Calculated properties

| formula | space group | case | theory | remark | result |
|---|---|---|---|---|---|
| Mg2HgZnSe4 | I-42m | - | r²SCAN+rVV10 | - | one-dimensional r.m.s. amplitude of vibration of magnesium atoms at 0 K 0.061 Å; one-dimensional r.m.s. amplitude of vibration of mercury atoms at 0 K 0.045 Å; one-dimensional r.m.s. amplitude of vibration of zinc atoms at 0 K 0.050 Å; one-dimensional r.m.s. amplitude of vibration of selenium atoms at 0 K 0.045 Å |
| Ta(110) (Im-3m) grown on BiInO3(100) (Pna21) | - | - | r²SCAN+rVV10 | - | shortest distance across the interface 1.98 Å; interface dipole Δ -0.188 eV |
| Sc4In2O | I4/mmm | - | r²SCAN | - | oxygen 2p occupation number per atom 4.9; mean energy of the filled oxygen 2p states measured from the Fermi level -6.79 eV |
| Ti2P | P-62m | - | r²SCAN | - | mean Ti Bader volume 11.3 Å^3; mean P Bader volume 21.5 Å^3 |
| Y3Pd2Ag3 | P-62m | - | r²SCAN | - | elastic stiffness C11 121 GPa; elastic stiffness C12 63.6 GPa; elastic stiffness C13 64.8 GPa; elastic stiffness C33 107 GPa; elastic stiffness C44 35.4 GPa |
| Ba2CaIn2O6 | I4/mmm | - | r²SCAN | - | Pugh's ductility index (B/G) 2.38; vl 5.28 km/s; transverse elastic wave velocity vt 2.74 km/s; mean acoustic wave velocity 3.07 km/s; Debye temperature 362 K; κ_min 0.94 W/m-K |
| Ti2Cd | I4/mmm | - | r²SCAN | - | shear elastic modulus 37.5 GPa; E-modulus 99.9 GPa; Poisson ratio (ν) 0.33; calculated density 6.34 g/cm³; modulus of hydrostatic compression 99.0 GPa; AU 11 |
| BiMnSe2I | C2/m | - | r²SCAN+rVV10 | - | minimum manganese–selenium bond distance d_min 2.64 Å; minimum bismuth–selenium bond distance d_min 2.72 Å; minimum manganese–iodine bond distance d_min 2.85 Å |
| CuAuZn2 | I-4m2 | - | r²SCAN | - | interband ε2 at 3 eV 11; interband ε2 at 5 eV 4.8 |
| Sr3Cr2HfO9 | C2 | - | r²SCAN+U | - | elastic stiffness C44 116 GPa; elastic stiffness C55 111 GPa; elastic stiffness C66 111 GPa; elastic stiffness C15 6.6 GPa; elastic stiffness C25 -0.4 GPa; elastic stiffness C35 2.1 GPa |
| WRu3 | Pm-3m | - | r²SCAN | - | density of electronic states g(E) within roughly 0.2 eV on either side of the Fermi level 0.850 states/eV per atom; Fermi-surface average of vF 5.121 10⁵ m/s; orientationally averaged unscreened plasma frequency 7.639 eV; orientationally averaged ρλ figure of merit 5.617 10⁻¹⁶ Ω m² |
| La3AuCu2 | P4/mmm | fixed La3AuZn2 cell | vdW-DF2 | doubtful | density of electronic states g(E) within roughly 0.2 eV on either side of the Fermi level 1.034 states/eV per atom |
| Ag2SnSb | Fm-3m | - | HSE | - | computed electronic band gap 0.00 eV |
| bilayer of MgAl2S4 | - | - | r²SCAN+rVV10 | - | normal traction–separation stiffness 43.3 GPa/nm; interlayer sliding stiffness 12.0 GPa/nm; spacing between the closest atomic planes of the two layers 3.248 Å |
| PbNbF7 | P21/m | - | r²SCAN | - | CBM effective mass 7.00 m0 |
| V2GaC | P63/mmc | biaxial ε∥ = -1.5%, (0001) plane | HSE | - | lowest Γ-point phonon frequency excluding acoustic modes (imaginary reported as negative) 101.6 cm-1 |